Computed values

Re3B4 (P63/mmc, No. 194) by DFT (r2SCAN) -> conventional cell volume 138.3 Å³, number of formula units Z 2, volume per atom 9.880 Å³
Ba2TaO5 (P-1, No. 2) by DFT (r2SCAN) -> volume of the conventional unit cell (80 atoms) 1234 Å³
Hf2V3Cu (R-3m, No. 166) by DFT (r2SCAN) -> unit cell volume (hexagonal axes, 18 atoms) 283.9 Å³, volume per atom 15.77 Å³
Ge7Sn (P3m1) by DFT (r2SCAN) -> unit cell volume (8 atoms) 194.6 Å³, volume per atom 24.33 Å³
Nb4Co (Ibam, No. 72) by DFT (r2SCAN) -> volume of the unit cell 335.6 Å³, number of formula units Z 4
Ti2ZrTa2Si5 (R3m, No. 160) by PET-OMAD-S (machine-learned potential) -> volume of the unit cell (hexagonal axes) 502.3 Å³, number of formula units Z 3
Al4AsN3 (Cm, No. 8) by DFT (PBEsol) -> cell volume 208.8 Å³, number of atoms in the cell 16
CuHg2AlS4 (I-42m, No. 121) by DFT-LDA -> volume of the conventional unit cell (16 atoms) 334.1 Å³
CuAgSb2O4 (Pmn21, No. 31) by MACE-MPA-0 (machine-learned potential) (remark: doubtful: it relaxed to a cell whose proportions differ from the given one's by over 8%) -> cell volume (Z = 2) 243.6 Å³, volume per atom 15.22 Å³
La3PuO7 (Cmcm, No. 63) by DFT (r2SCAN) -> conventional cell volume 708.4 Å³, number of formula units Z 4, volume per atom 16.10 Å³
BaPdPtTlIn (P4/nmm) by DFT (r2SCAN) -> cell volume V (Z = 2) 253.5 Å³
rock-salt sodium iodide by hybrid DFT (HSE06) -> unit cell volume 273.8 Å³, number of atoms in the cell 8
B3 aluminum arsenide by r²SCAN+rVV10 -> cell volume 181.8 Å³, number of atoms in the cell 8
NbNiAl2 (I-4m2, No. 119) by DFT (PBEsol) -> unit cell volume (8 atoms) 115.3 Å³
Hf6O (P-31m) by DFT (r2SCAN) -> unit cell volume (Z = 1) 136.2 Å³
Zr4N4AtI3 (Fmm2, No. 42) by rev-vdW-DF2 -> unit-cell volume 1179 Å³, number of atoms in the cell 48, volume per atom 24.56 Å³
ordered Cd0.5Zn0.5S (Pmc21, No. 26) by PET-OMat-S (machine-learned potential) -> unit cell volume (8 atoms) 184.2 Å³
RhIn3 (Pm-3m, No. 221) by DFT (r2SCAN) -> cell volume 78.98 Å³, number of formula units Z 1, volume per atom 19.75 Å³
PdPt4Te8 (P-3m1, No. 164) by r²SCAN+rVV10 -> unit cell volume (Z = 1) 324.0 Å³
Sr12Ag2TlIn (Cmmm) by MACE-MPA-0 (machine-learned potential) -> volume of the unit cell 1396 Å³, number of formula units Z 2
YScAl2O6 (I-42m, No. 121) by SevenNet-l3i5+D3(BJ) (machine-learned potential) -> volume of the unit cell 194.8 Å³, number of atoms in the cell 20, volume per atom 9.739 Å³
SrFe2O4 (Cmcm, No. 63) by r²SCAN+U -> unit cell volume 320.9 Å³, number of atoms in the cell 28
Mg11HfBeSi11As24 (P1, No. 1) by r²SCANh -> cell volume (Z = 1) 1114 Å³, volume per atom 23.20 Å³
Mg2SnPBr3 (P-3m1, No. 164) by r²SCAN+rVV10 -> unit cell volume 351.0 Å³, number of atoms in the cell 14